Calculated properties

When BaRh2Zn (space group R-3m) is calculated with MS-PBEl, the cell volume V (hexagonal axes, Z = 3) is 284.4 Å³.
When tetragonal HgMgTe2 (space group I-42d) is calculated with HSE, the volume of the conventional unit cell (16 atoms) is 552.3 Å³.
When Ti2CrCoPt2Al2 (space group P4mm) is calculated with PET-OMat-S (machine-learned potential), the cell volume V (Z = 1) is 112.8 Å³ and the volume per atom is 14.10 Å³.
We ran PBE+D3(BJ) on rhombohedral Bi2SeTe2 (space group R-3m) and found that its unit cell volume (hexagonal axes) is 475.8 Å³, its number of atoms in the cell is 15 and its volume per atom is 31.72 Å³.
We ran r2SCAN+U+rVV10 on tetragonal cobalt(II,III) oxide (space group I-4) and found that its unit-cell volume (14 atoms) is 181.9 Å³.
When rhombohedral Cd4MgSeTe4 (space group R3m) is calculated with r²SCAN, the cell volume (hexagonal axes, 30 atoms) is 1009 Å³.
When orthorhombic Au2BaSe4Sn (space group I222) is calculated with r2SCAN+rVV10, the cell volume V is 460.5 Å³ and the number of formula units Z is 2.
When rhombohedral Ba3IrMn2O9 (space group R3m) is calculated with PET-OMat-S (machine-learned potential), the volume of the unit cell (hexagonal axes, Z = 3) is 648.3 Å³.